Calculated properties

[r2SCAN+U] cubic Fe2O3 (Ia-3, #206): mean linear thermal expansion (1000 K) = 9.4 ppm/K, mean linear thermal expansion (1300 K) = 9.5 ppm/K